r2SCAN+rVV10 predicts that F-43m NiMnSb(111) on Pm-3n W(111) has a work of separation of 5.06 J/m², a shortest distance across of 2.53 Å and a contact potential of -0.37 eV. r2SCAN+rVV10 predicts that P21 Te2O5(100) on R-3m Ba2NF(01-12) has a work of separation of 1.83 J/m² and a shortest distance across of 1.37 Å. r2SCAN+rVV10 predicts that cubic SrF2(110) on top of tetragonal ZnSnAs2(100), coincidence cell 2 has a work of separation of 0.520 J/m², a shortest distance across of 2.19 Å and an interface dipole of -1.88 eV. r2SCAN+rVV10 predicts that orthorhombic RuP2(101) on top of cubic RuS2(100) has a work of separation of 2.86 J/m², a shortest distance across of 2.31 Å and an interface dipole of 0.106 eV. r2SCAN+rVV10 predicts that MAX-phase Ti2GaN(0001) on top of monoclinic LuNbO4(110) (remark: this method failed a lab check: work of separation) has a work of separation of 2.00 J/m². r2SCAN+rVV10 predicts that a film of Pb(001) on LaScO3(001) (remark: this method failed a lab check: a work of adhesion's change between two substrates) has a work of separation of 0.510 J/m², a work of adhesion (at most twice the metal's surface energy) of 0.513 J/m² and a contact angle of 84.3 degrees. r2SCAN+rVV10 gives cubic BaSnO3(110) on top of cubic SrZrO3(110), coincidence cell 2 a work of separation of 3.15 J/m², a shortest distance across of 2.06 Å and an interface dipole of 0.160 eV. r2SCAN+rVV10 predicts that hexagonal TaSi2(0001) on top of orthorhombic BaAg2(011) has a work of separation of 1.51 J/m², a shortest distance across of 2.51 Å and a contact potential of 2.01 eV. r2SCAN+rVV10 predicts that R-3 ZnSnF6(01-12) on P63/mmc MoS2(0001) has a work of separation of 0.20 J/m², a shortest distance across of 2.89 Å and an interface dipole of 0.17 eV. r2SCAN+rVV10 gives cubic antiperovskite Na3OCl(100) on top of cubic SrZrO3(100) a work of separation of 1.85 J/m², a shortest distance across of 2.02 Å and an interface dipole of -0.756 eV. r2SCAN+rVV10 predicts that body-centered cubic V(100) on top of rhombohedral Bi(01-12) has a work of separation of 2.37 J/m², a shortest distance across of 2.78 Å and a contact potential of -0.183 eV. r2SCAN+rVV10 predicts that cubic Ba3SnO(110) on top of cubic NbC(100) has a work of separation of 0.82 J/m², a shortest distance across of 2.91 Å and a contact potential of -1.77 eV. r2SCAN+rVV10 predicts that a film of CoAl(110) on NaF(001) (remark: this method failed a lab check: a work of adhesion's change between two substrates) has a work of separation of 0.38 J/m², a work of adhesion (at most twice the metal's surface energy) of 0.38 J/m² and a contact angle of 149 degrees. r2SCAN+rVV10 predicts that a film of Cr(110) on Al2SiO5(101) (remark: this method failed a lab check: a work of adhesion's change between two substrates) has a work of separation of 1.51 J/m², a work of adhesion (at most twice the metal's surface energy) of 1.51 J/m² and a contact angle of 121 degrees. r2SCAN+rVV10 gives cubic AuZn(110) on top of stannite-type Ag2ZnSnS4(103) (remark: this method failed a lab check: work of separation) a work of separation of 1.24 J/m². r2SCAN+rVV10 gives cubic ScNiSb(110) on top of cubic ZnTe(110) a work of separation of 1.71 J/m², a shortest distance across of 2.60 Å and an interface dipole of -0.00245 eV. r2SCAN+rVV10 predicts that cubic InP(110) on top of cubic Ge(110), coincidence cell 3 has a work of separation of 1.55 J/m², a shortest distance across of 2.37 Å and an interface dipole of 0.00 eV. r2SCAN+rVV10 gives rock-salt NbN(100) on top of rhombohedral KLaO2(0001) (remark: this method failed a lab check: work of separation) a work of separation of 0.294 J/m². r2SCAN+rVV10 predicts that orthorhombic ZrGeTe4(010) on top of trigonal SrZn2P2(0001) has a work of separation of 0.292 J/m², a shortest distance across of 2.79 Å and an interface dipole of -0.401 eV. r2SCAN+rVV10 gives cubic Xe(100) on top of tetragonal AgLaOS(102) a work of separation of 0.20 J/m², a shortest distance across of 3.48 Å and an interface dipole of -0.34 eV. r2SCAN+rVV10 predicts that cubic PbSe(100) on top of tetragonal AlInP2(100) [zincblende (110)] has a work of separation of 0.70 J/m², a shortest distance across of 2.41 Å and an interface dipole of -0.72 eV. r2SCAN+rVV10 predicts that face-centered cubic Pt(111) on top of trigonal HfS2(0001) (remark: this method failed a lab check: work of separation) has a work of separation of 0.935 J/m². r2SCAN+rVV10 gives Fd-3m HfW2(111) on P-3m1 La2O2S(0001) (remark: this method failed a lab check: work of separation) a work of separation of 1.98 J/m². r2SCAN+rVV10 predicts that I4/mmm Y2BiO2(001) on Fm-3m CoSi2(111), fit 2 has a work of separation of 2.82 J/m², a shortest distance across of 2.80 Å and a contact potential of -1.18 eV.